Calculated properties

PBEsol with spin–orbit coupling run on ScRhIrSi2 in I-4m2 finished: a-axis plasma energy = 3.8 eV, c-axis plasma frequency = 5.3 eV
r2SCAN meta-GGA run on Mg₃Rh₄Si in I4/mmm finished: a-axis plasma energy = 6.0 eV, c-axis plasma frequency = 5.6 eV
r2SCAN meta-GGA run on TmAgSn in P6₃mc finished: a-axis plasma energy = 2.3 eV, c-axis plasma frequency = 1.4 eV
DFT (PBEsol) run on TiMnCo₂Ir₂Ga₂ in P4̄m2 finished: plasma frequency of the majority-spin carriers = 2.2 eV, N(E_F) for majority spin = 0.17 per eV per atom, majority-spin electron–phonon coupling constant λ = 0.21, transport e-ph coupling strength of majority-spin electrons = 0.21, Drude plasma energy ħω_p in the minority-spin channel = 0.60 eV, density of states at the Fermi energy in the minority spin channel = 0.016 per eV per atom
PBEsol with spin–orbit coupling run on ordered Hf₀.₅Ti₀.₅N in R3̄m finished: a-axis plasma energy = 7.5 eV, c-axis plasma frequency = 6.8 eV
r2SCAN meta-GGA run on LaCuGe₂ in Cmcm finished: a-axis plasma energy = 4.1 eV, ħω_p,b = 2.5 eV, c-axis plasma frequency = 3.9 eV
r2SCAN meta-GGA run on Zr₄InSnC₂ in P6̄m2 finished: plasma frequency = 3.9 eV, rms Fermi velocity √⟨v_F²⟩ = 0.58 ×10⁶ m/s, spin-summed Fermi-level DOS = 0.31 per eV per atom, Eliashberg coupling constant λ = 0.28, λ_tr = 0.30, phonon energy at 50% of the integrated transport EPC strength λ_tr = 21 meV
r2SCAN meta-GGA run on Ni₂Zn₃Si in Fd3̄m finished: plasma frequency = 4.9 eV, rms Fermi velocity √⟨v_F²⟩ = 0.63 ×10⁶ m/s, spin-summed Fermi-level DOS = 0.29 per eV per atom, Eliashberg coupling constant λ = 0.28, λ_tr = 0.29, phonon energy at 50% of the integrated transport EPC strength λ_tr = 18 meV
r2SCAN meta-GGA run on Pr2MoC2 in P42/mnm finished: plasma frequency = 2.1 eV, rms Fermi velocity √⟨v_F²⟩ = 0.24 ×10⁶ m/s, Allen–Dynes logarithmically averaged phonon energy = 26 meV, coupling-weighted RMS phonon energy = 39 meV, EPC constant λ × second moment of the phonon energy ⟨ω²⟩ = 760 meV², phonon energy at which the cumulative electron-phonon coupling λ(ω) reaches half its total = 23 meV